Simulation summary

r²SCAN gives Sr3Cu4Ga2 (space group C2/m) an E above hull of 17 meV atom⁻¹, a cohesive energy of 3.20 eV/atom, a total DOS at the Fermi energy of 0.45 per eV per atom, an unrenormalized Sommerfeld coefficient γ_0 of 9.45 mJ/(mol K²) and a crystal density of 5.47 g cm⁻³.
r²SCAN predicts that Sc2ZnGa3 (space group P3m1, trigonal) has an E above hull of 1 meV atom⁻¹, a cohesive energy of 3.63 eV/atom, a total DOS at the Fermi energy of 0.43 per eV per atom, an unrenormalized Sommerfeld coefficient γ_0 of 6.12 mJ/(mol K²) and a crystal density of 5.79 g cm⁻³.
r²SCAN gives Y2RhIn3 (space group Pmm2, orthorhombic) an E above hull of 114 meV atom⁻¹, a cohesive energy of 4.12 eV/atom, a total DOS at the Fermi energy of 0.51 per eV per atom, an unrenormalized Sommerfeld coefficient γ_0 of 7.20 mJ/(mol K²) and a crystal density of 7.24 g cm⁻³.
r²SCAN predicts that Mg8Sn2Si (space group C2/m, monoclinic) has an E above hull of 146 meV atom⁻¹, a cohesive energy of 2.31 eV/atom, a total DOS at the Fermi energy of 0.29 per eV per atom, an unrenormalized Sommerfeld coefficient γ_0 of 7.5 mJ/(mol K²), a crystal density of 3.02 g cm⁻³ and an E_form (SOC) of -0.052 eV/atom.
r²SCAN gives ScCr6Si6 (space group P6/mmm, hexagonal) an E above hull of 74 meV atom⁻¹, a cohesive energy of 4.34 eV/atom, a total DOS at the Fermi energy of 0.54 per eV per atom, an unrenormalized Sommerfeld coefficient γ_0 of 16.5 mJ/(mol K²) and a crystal density of 5.23 g cm⁻³.
r²SCAN+rVV10 predicts that Li3LaTe3 (space group R-3, rhombohedral) has a heat capacity C_v at 50 K of 63.0 J/(mol K), a heat capacity C_v at 100 K of 108.5 J/(mol K), a heat capacity C_v at 200 K of 149.1 J/(mol K), a heat capacity C_v at 298 K of 161.7 J/(mol K), a heat capacity C_v at 600 K of 171.5 J/(mol K) and a heat capacity C_v at 1000 K of 173.6 J/(mol K).
r²SCAN+rVV10 predicts that K4Pa3ZrTe8 (space group R-3m, rhombohedral) has an E above hull of 38 meV atom⁻¹, a cohesive energy of 4.30 eV/atom, a total DOS at the Fermi energy of 0.49 per eV per atom, an unrenormalized Sommerfeld coefficient γ_0 of 18.4 mJ/(mol K²), a crystal density of 5.93 g cm⁻³ and an E_form (SOC) of -1.146 eV/atom.
r²SCAN gives Sc12Co5Ga (space group Immm) an E above hull of 20 meV atom⁻¹, a cohesive energy of 4.40 eV/atom, a total DOS at the Fermi energy of 0.56 per eV per atom, an unrenormalized Sommerfeld coefficient γ_0 of 23.6 mJ/(mol K²) and a crystal density of 4.38 g cm⁻³.